First-principles data

Task: estimate the DFT-PBEsol result for SrAuP in P-6m2.
Answer: unit cell volume (Z = 1) 67.85 Å³

Q: What does HSEsol give for Ca2LuPt7P3 in I-4m2?
A: The volume of the unit cell (Z = 2) is 438.7 Å³.

Q: What does r²SCAN+rVV10 give for Zn3Sn2Ge5P6 in I-43m?
A: The cell volume V (64 atoms) is 1395 Å³.

Q: What does SevenNet-l3i5 (machine-learned potential) give for AuSnAs in P3m1?
A: The volume of the unit cell is 69.37 Å³ and the number of formula units Z is 1.

Task: estimate the r²SCAN+rVV10 result for SnGeSeS in P21/m.
Answer: unit cell volume (8 atoms) 193.7 Å³ and volume per atom 24.21 Å³

Q: What does PET-OMat-S (machine-learned potential) give for Mn2FeAl in F-43m?
A: The unit cell volume (16 atoms) is 187.2 Å³.

Task: estimate the PET-MAD-S 1.6+D3(BJ) (machine-learned potential) result for ScGaAlN3 in I4mm.
Answer: cell volume V (12 atoms) 115.4 Å³

Q: What does EAM (force field) give for CoAgAl2 in Fm-3m?
A: The conventional cell volume is 253.0 Å³ and the number of formula units Z is 4.

Task: estimate the SevenNet-0 (machine-learned potential) result for CdZn5S2O4 in P3m1.
Answer: cell volume V 186.6 Å³, number of atoms in the cell 12 and volume per atom 15.55 Å³

Task: estimate the SevenNet-0 (machine-learned potential) result for SrTe3 in P-421m (remark: doubtful).
Answer: volume of the unit cell 268.8 Å³, number of formula units Z 2 and volume per atom 33.60 Å³

Task: estimate the PET-MAD-S 1.6 (machine-learned potential) result for Au2Zn3 in P-3m1.
Answer: cell volume 86.69 Å³ and number of atoms in the cell 5

Q: What does DFT-PBE give for Ce2Co5B2 in R-3m?
A: The unit cell volume (hexagonal axes) is 668.5 Å³ and the number of formula units Z is 6.

Q: What does DFT (r2SCAN) give for Rb2Ir3O8 in R-3m?
A: The volume of the conventional unit cell (hexagonal axes) is 630.6 Å³ and the number of atoms in the cell is 39.

Task: estimate the DFT (r2SCAN) result for W2SiAs in P-6m2.
Answer: volume of the conventional unit cell 62.08 Å³, number of atoms in the cell 4 and volume per atom 15.52 Å³

Task: estimate the DFT (LDA) result for Zn3Ga5 in R-3m.
Answer: volume of the conventional unit cell (hexagonal axes) 385.7 Å³ and number of formula units Z 3

Q: What does DFT-PBEsol give for Ba2PdHgO4 in P4/mmm?
A: The conventional cell volume is 152.8 Å³ and the number of atoms in the cell is 8.